Computed values

KTaS5 in P21/c, N on S's site, site 4e at 0.11 0.73 0.74 by r2SCAN with HSE06 band edges -> zero-phonon line for electron capture in charge state 0 1.32 eV, reorganisation energy λ for electron capture by a centre of charge 0 0.44 eV, mean phonon energy of the q → q − 1 electron-capture transition with q = 0 52 meV, classical barrier for electron capture by multiphonon emission at a center of charge 0 0.43 eV, luminescence peak if a centre of charge 0 captures an electron radiatively 0.88 eV, FWHM at room temperature of the luminescence from electron capture by a centre of charge 0 0.41 eV
monoclinic Dy2OS2 in P2_1/c, No. 14, dysprosium interstitial by r2SCAN with HSE06 band edges (remark: further charges may be stable) -> 0–0 transition energy for hole capture starting from charge state +2 2.17 eV, Franck-Condon shift d_FC for capture of a hole by a center of charge +2 0.39 eV, mean phonon energy of the q → q + 1 hole-capture transition with q = +2 31 meV, Huang–Rhys factor (lower bound) for hole capture in the +2 charge state 12.6, crossing-point barrier for nonradiative multiphonon hole capture by the center in charge state +2 2.02 eV, free-to-bound emission peak (radiative hole capture, initial q = +2) 1.78 eV
monoclinic Ca4LaO(BO3)3 (lanthanum calcium oxoborate) in Cm, No. 8, fluorine incorporated on the oxygen sublattice, 2a (0.17, 0, 0.08) by r2SCAN with HSE06 band edges -> 0–0 transition energy for hole capture starting from charge state 0 5.14 eV, Franck-Condon shift d_FC for capture of a hole by a center of charge 0 1.33 eV, mean phonon energy of the q → q + 1 hole-capture transition with q = 0 60 meV, crossing-point barrier for nonradiative multiphonon hole capture by the center in charge state 0 2.73 eV, free-to-bound emission peak (radiative hole capture, initial q = 0) 3.81 eV, PL band width W(300 K) for hole capture by the 0 state 0.73 eV
tetragonal Cr2BiAgO8 in I-4, No. 82, chromium interstitial by r2SCAN with HSE06 band edges (remark: further charges may be stable; By its imaginary polar vibration the perfect crystal would distort at 0 K, and these numbers are for the undistorted form) -> 0–0 transition energy for hole capture starting from charge state +2 1.35 eV, Franck-Condon shift d_FC for capture of a hole by a center of charge +2 0.65 eV, mean phonon energy of the q → q + 1 hole-capture transition with q = +2 51 meV, Huang–Rhys factor (lower bound) for hole capture in the +2 charge state 12.7
wurtzite-derived Mg2SbN3, magnesium vacancy by r2SCAN with HSE06 band edges (remark: further charges may be stable) -> zero-phonon line for electron capture in charge state +2 1.57 eV, reorganisation energy λ for electron capture by a centre of charge +2 1.15 eV, mean phonon energy of the q → q − 1 electron-capture transition with q = +2 36 meV, Huang–Rhys factor (lower bound) for electron capture in the +2 charge state 32.0, classical barrier for electron capture by multiphonon emission at a center of charge +2 0.04 eV
orthorhombic Ba2OSe in Pmn2_1, No. 31, nitrogen incorporated on the selenium sublattice by r2SCAN+rVV10 with HSE06 band edges -> 0–0 transition energy for hole capture starting from charge state -1 1.52 eV, Franck-Condon shift d_FC for capture of a hole by a center of charge -1 0.80 eV, mean phonon energy of the q → q + 1 hole-capture transition with q = -1 20 meV, crossing-point barrier for nonradiative multiphonon hole capture by the center in charge state -1 0.16 eV, free-to-bound emission peak (radiative hole capture, initial q = -1) 0.71 eV, PL band width W(300 K) for hole capture by the -1 state 0.49 eV
takedaite (tricalcium borate), fluorine incorporated on the oxygen sublattice by r2SCAN with HSE06 band edges (remark: further charges may be stable) -> 0–0 transition energy for hole capture starting from charge state -1 4.03 eV, Franck-Condon shift d_FC for capture of a hole by a center of charge -1 1.86 eV, mean phonon energy of the q → q + 1 hole-capture transition with q = -1 95 meV, Huang–Rhys factor (lower bound) for hole capture in the -1 charge state 19.6, crossing-point barrier for nonradiative multiphonon hole capture by the center in charge state -1 0.63 eV, free-to-bound emission peak (radiative hole capture, initial q = -1) 2.17 eV
La3CoWO6S3 in P63/m, S vacancy by r2SCAN with HSE06 band edges (remark: further charges may be stable) -> 0–0 transition energy for hole capture starting from charge state 0 1.08 eV, Franck-Condon shift d_FC for capture of a hole by a center of charge 0 0.26 eV, mean phonon energy of the q → q + 1 hole-capture transition with q = 0 28 meV, Huang–Rhys factor (lower bound) for hole capture in the 0 charge state 9.5, crossing-point barrier for nonradiative multiphonon hole capture by the center in charge state 0 0.64 eV, free-to-bound emission peak (radiative hole capture, initial q = 0) 0.82 eV
orthorhombic PdF4 (palladium(IV) fluoride) in Fdd2, No. 43, fluorine interstitial by r2SCAN with HSE06 band edges -> 0–0 transition energy for hole capture starting from charge state -1 2.36 eV, free-to-bound emission peak (radiative hole capture, initial q = -1) 1.87 eV
Na6MgS4 in P63mc, V on Mg's site by r2SCAN with HSE06 band edges -> 0–0 transition energy for hole capture starting from charge state 0 2.69 eV, Franck-Condon shift d_FC for capture of a hole by a center of charge 0 0.73 eV, mean phonon energy of the q → q + 1 hole-capture transition with q = 0 37 meV, Huang–Rhys factor (lower bound) for hole capture in the 0 charge state 19.8, crossing-point barrier for nonradiative multiphonon hole capture by the center in charge state 0 1.32 eV, free-to-bound emission peak (radiative hole capture, initial q = 0) 1.96 eV
2H-tungsten(IV) telluride in P6_3/mmc, No. 194, vanadium incorporated on the tungsten sublattice by r2SCAN+rVV10 with HSE06 band edges -> zero-phonon line for electron capture in charge state 0 0.91 eV, reorganisation energy λ for electron capture by a centre of charge 0 0.01 eV, luminescence peak if a centre of charge 0 captures an electron radiatively 0.90 eV, FWHM at room temperature of the luminescence from electron capture by a centre of charge 0 0.05 eV
Au3SbS3 in R3c, Au vacancy by r2SCAN with HSE06 band edges -> zero-phonon line for electron capture in charge state 0 1.59 eV, reorganisation energy λ for electron capture by a centre of charge 0 0.33 eV, mean phonon energy of the q → q − 1 electron-capture transition with q = 0 19 meV, Huang–Rhys factor (lower bound) for electron capture in the 0 charge state 17.3, classical barrier for electron capture by multiphonon emission at a center of charge 0 1.19 eV, luminescence peak if a centre of charge 0 captures an electron radiatively 1.25 eV
KTP-type KSnO5P, nitrogen incorporated on the oxygen sublattice, 4a (0.01, 0.49, 0.42) by r2SCAN with HSE06 band edges -> 0–0 transition energy for hole capture starting from charge state -1 2.64 eV, Franck-Condon shift d_FC for capture of a hole by a center of charge -1 1.26 eV, mean phonon energy of the q → q + 1 hole-capture transition with q = -1 74 meV, Huang–Rhys factor (lower bound) for hole capture in the -1 charge state 17.0, crossing-point barrier for nonradiative multiphonon hole capture by the center in charge state -1 0.38 eV, free-to-bound emission peak (radiative hole capture, initial q = -1) 1.38 eV
tetragonal lanthanum oxide fluoride in P4/nmm, No. 129, magnesium incorporated on the lanthanum sublattice by r2SCAN with HSE06 band edges (remark: further charges may be stable) -> zero-phonon line for electron capture in charge state 0 5.10 eV, reorganisation energy λ for electron capture by a centre of charge 0 1.57 eV, mean phonon energy of the q → q − 1 electron-capture transition with q = 0 50 meV, Huang–Rhys factor (lower bound) for electron capture in the 0 charge state 31.4, classical barrier for electron capture by multiphonon emission at a center of charge 0 1.99 eV, luminescence peak if a centre of charge 0 captures an electron radiatively 3.53 eV
monoclinic MgCa5Te6 in C2/m, No. 12, neodymium incorporated on the calcium sublattice, at (x, y, z) = (0, 0.33, 0), Wyckoff 4g by r2SCAN+rVV10 with HSE06 band edges -> 0–0 transition energy for hole capture starting from charge state 0 2.16 eV, Franck-Condon shift d_FC for capture of a hole by a center of charge 0 0.21 eV, free-to-bound emission peak (radiative hole capture, initial q = 0) 1.96 eV, PL band width W(300 K) for hole capture by the 0 state 0.24 eV
tetragonal ordered Mg0.8Cd0.2S in I-4m2, No. 119, nitrogen incorporated on the sulfur sublattice, Wyckoff position 4f (0, 0.5, 0.65) by r2SCAN with HSE06 band edges (remark: further charges may be stable) -> zero-phonon line for electron capture in charge state 0 2.66 eV, reorganisation energy λ for electron capture by a centre of charge 0 0.79 eV, mean phonon energy of the q → q − 1 electron-capture transition with q = 0 41 meV, Huang–Rhys factor (lower bound) for electron capture in the 0 charge state 19.1, classical barrier for electron capture by multiphonon emission at a center of charge 0 1.10 eV, luminescence peak if a centre of charge 0 captures an electron radiatively 1.87 eV
tetragonal ordered Cd0.25Zn0.75Se in P-4m2, No. 115, zinc interstitial by r2SCAN+rVV10 with HSE06 band edges (remark: further charges may be stable) -> 0–0 transition energy for hole capture starting from charge state 0 1.67 eV, Franck-Condon shift d_FC for capture of a hole by a center of charge 0 0.45 eV, mean phonon energy of the q → q + 1 hole-capture transition with q = 0 21 meV, Huang–Rhys factor (lower bound) for hole capture in the 0 charge state 21.5, crossing-point barrier for nonradiative multiphonon hole capture by the center in charge state 0 0.85 eV, free-to-bound emission peak (radiative hole capture, initial q = 0) 1.23 eV
chalcopyrite silver indium ditelluride, tellurium interstitial by r2SCAN+rVV10 with HSE06 band edges -> zero-phonon line for electron capture in charge state +1 0.80 eV, reorganisation energy λ for electron capture by a centre of charge +1 0.20 eV, mean phonon energy of the q → q − 1 electron-capture transition with q = +1 12 meV, Huang–Rhys factor (lower bound) for electron capture in the +1 charge state 16.0, classical barrier for electron capture by multiphonon emission at a center of charge +1 0.45 eV, luminescence peak if a centre of charge +1 captures an electron radiatively 0.60 eV
monoclinic hafnium dioxide in P2_1/c, No. 14, niobium incorporated on the hafnium sublattice by HSE06 -> 0–0 transition energy for hole capture starting from charge state 0 3.52 eV, Franck-Condon shift d_FC for capture of a hole by a center of charge 0 0.92 eV, mean phonon energy of the q → q + 1 hole-capture transition with q = 0 79 meV, Huang–Rhys factor (lower bound) for hole capture in the 0 charge state 11.6, crossing-point barrier for nonradiative multiphonon hole capture by the center in charge state 0 1.84 eV, free-to-bound emission peak (radiative hole capture, initial q = 0) 2.60 eV
cristobalite-type germanium oxide in P4_12_12, No. 92, antimony incorporated on the germanium sublattice by r2SCAN with HSE06 band edges -> 0–0 transition energy for hole capture starting from charge state 0 3.59 eV, Franck-Condon shift d_FC for capture of a hole by a center of charge 0 1.35 eV, mean phonon energy of the q → q + 1 hole-capture transition with q = 0 64 meV, Huang–Rhys factor (lower bound) for hole capture in the 0 charge state 21.1, crossing-point barrier for nonradiative multiphonon hole capture by the center in charge state 0 0.94 eV, free-to-bound emission peak (radiative hole capture, initial q = 0) 2.24 eV
triclinic Sn(IO3)4 (stannic iodate) in P-1, No. 2, antimony incorporated on the tin sublattice by r2SCAN+rVV10 with HSE06 band edges -> 0–0 transition energy for hole capture starting from charge state -1 2.82 eV, Franck-Condon shift d_FC for capture of a hole by a center of charge -1 0.96 eV, mean phonon energy of the q → q + 1 hole-capture transition with q = -1 63 meV, Huang–Rhys factor (lower bound) for hole capture in the -1 charge state 15.1, crossing-point barrier for nonradiative multiphonon hole capture by the center in charge state -1 0.89 eV, free-to-bound emission peak (radiative hole capture, initial q = -1) 1.86 eV
NZP-type SrZr4P6O24, aluminum incorporated on the zirconium sublattice, 6c site (0, 0, 0.15) by r2SCAN with HSE06 band edges (remark: further charges may be stable) -> zero-phonon line for electron capture in charge state 0 4.67 eV, reorganisation energy λ for electron capture by a centre of charge 0 1.58 eV, mean phonon energy of the q → q − 1 electron-capture transition with q = 0 84 meV, classical barrier for electron capture by multiphonon emission at a center of charge 0 1.51 eV, luminescence peak if a centre of charge 0 captures an electron radiatively 3.09 eV, FWHM at room temperature of the luminescence from electron capture by a centre of charge 0 0.89 eV
orthorhombic SnZrS3 in Pnma, No. 62, niobium incorporated on the zirconium sublattice by r2SCAN+rVV10 with HSE06 band edges -> 0–0 transition energy for hole capture starting from charge state 0 0.89 eV, Franck-Condon shift d_FC for capture of a hole by a center of charge 0 0.27 eV, mean phonon energy of the q → q + 1 hole-capture transition with q = 0 30 meV, Huang–Rhys factor (lower bound) for hole capture in the 0 charge state 8.8, crossing-point barrier for nonradiative multiphonon hole capture by the center in charge state 0 0.37 eV, free-to-bound emission peak (radiative hole capture, initial q = 0) 0.62 eV
BaBi2O6 in P-31m, Co on Bi's site by r2SCAN with HSE06 band edges (remark: further charges may be stable) -> zero-phonon line for electron capture in charge state +1 1.65 eV, reorganisation energy λ for electron capture by a centre of charge +1 0.60 eV, mean phonon energy of the q → q − 1 electron-capture transition with q = +1 55 meV, Huang–Rhys factor (lower bound) for electron capture in the +1 charge state 11.0, classical barrier for electron capture by multiphonon emission at a center of charge +1 0.46 eV, luminescence peak if a centre of charge +1 captures an electron radiatively 1.05 eV
anatase titanium(IV) oxide, tungsten incorporated on the titanium sublattice by HSE06 (remark: further charges may be stable) -> 0–0 transition energy for hole capture starting from charge state +1 3.48 eV, Franck-Condon shift d_FC for capture of a hole by a center of charge +1 0.76 eV, mean phonon energy of the q → q + 1 hole-capture transition with q = +1 94 meV, Huang–Rhys factor (lower bound) for hole capture in the +1 charge state 8.1, free-to-bound emission peak (radiative hole capture, initial q = +1) 2.72 eV, PL band width W(300 K) for hole capture by the +1 state 0.65 eV
geikielite (magnesium titanium trioxide) in R-3, No. 148, aluminum incorporated on the magnesium sublattice by r2SCAN with HSE06 band edges (remark: further charges may be stable) -> 0–0 transition energy for hole capture starting from charge state 0 4.34 eV, Franck-Condon shift d_FC for capture of a hole by a center of charge 0 0.90 eV, mean phonon energy of the q → q + 1 hole-capture transition with q = 0 71 meV, Huang–Rhys factor (lower bound) for hole capture in the 0 charge state 12.6, crossing-point barrier for nonradiative multiphonon hole capture by the center in charge state 0 3.29 eV, free-to-bound emission peak (radiative hole capture, initial q = 0) 3.44 eV
AlVO4 in I-4, Mo on V's site by r2SCAN with HSE06 band edges (remark: further charges may be stable) -> 0–0 transition energy for hole capture starting from charge state 0 3.69 eV, Franck-Condon shift d_FC for capture of a hole by a center of charge 0 1.10 eV, mean phonon energy of the q → q + 1 hole-capture transition with q = 0 104 meV, Huang–Rhys factor (lower bound) for hole capture in the 0 charge state 10.5, crossing-point barrier for nonradiative multiphonon hole capture by the center in charge state 0 1.53 eV, free-to-bound emission peak (radiative hole capture, initial q = 0) 2.59 eV
tetragonal Sr2GaTaO6 (strontium gallium tantalate) in I4/m, No. 87, lanthanum incorporated on the strontium sublattice by r2SCAN with HSE06 band edges (remark: further charges may be stable) -> 0–0 transition energy for hole capture starting from charge state 0 4.87 eV, Franck-Condon shift d_FC for capture of a hole by a center of charge 0 0.97 eV, mean phonon energy of the q → q + 1 hole-capture transition with q = 0 72 meV, Huang–Rhys factor (lower bound) for hole capture in the 0 charge state 13.5, crossing-point barrier for nonradiative multiphonon hole capture by the center in charge state 0 3.94 eV, free-to-bound emission peak (radiative hole capture, initial q = 0) 3.90 eV
tetragonal scheelite BiVO4 in I41/a, Ce on Bi's site by r2SCAN with HSE06 band edges -> 0–0 transition energy for hole capture starting from charge state 0 1.87 eV, Franck-Condon shift d_FC for capture of a hole by a center of charge 0 0.60 eV, mean phonon energy of the q → q + 1 hole-capture transition with q = 0 70 meV, Huang–Rhys factor (lower bound) for hole capture in the 0 charge state 8.6, crossing-point barrier for nonradiative multiphonon hole capture by the center in charge state 0 0.67 eV, free-to-bound emission peak (radiative hole capture, initial q = 0) 1.27 eV
tetragonal BaSi2P2 in P4_2mc, No. 105, carbon incorporated on the phosphorus sublattice by r2SCAN with HSE06 band edges -> zero-phonon line for electron capture in charge state 0 1.12 eV, reorganisation energy λ for electron capture by a centre of charge 0 0.39 eV, mean phonon energy of the q → q − 1 electron-capture transition with q = 0 31 meV, Huang–Rhys factor (lower bound) for electron capture in the 0 charge state 12.6, classical barrier for electron capture by multiphonon emission at a center of charge 0 0.35 eV, luminescence peak if a centre of charge 0 captures an electron radiatively 0.74 eV
rhombohedral Ga3O7P in R3m, No. 160, samarium incorporated on the gallium sublattice by r2SCAN with HSE06 band edges (remark: further charges may be stable) -> zero-phonon line for electron capture in charge state +1 3.96 eV, reorganisation energy λ for electron capture by a centre of charge +1 1.79 eV, mean phonon energy of the q → q − 1 electron-capture transition with q = +1 75 meV, classical barrier for electron capture by multiphonon emission at a center of charge +1 0.66 eV, luminescence peak if a centre of charge +1 captures an electron radiatively 2.17 eV, FWHM at room temperature of the luminescence from electron capture by a centre of charge +1 0.91 eV
tetragonal BeZn3Se4 in I-42m, No. 121, beryllium vacancy by r2SCAN with HSE06 band edges -> zero-phonon line for electron capture in charge state -1 1.97 eV, reorganisation energy λ for electron capture by a centre of charge -1 0.34 eV, mean phonon energy of the q → q − 1 electron-capture transition with q = -1 20 meV, Huang–Rhys factor (lower bound) for electron capture in the -1 charge state 17.1, classical barrier for electron capture by multiphonon emission at a center of charge -1 1.96 eV, luminescence peak if a centre of charge -1 captures an electron radiatively 1.63 eV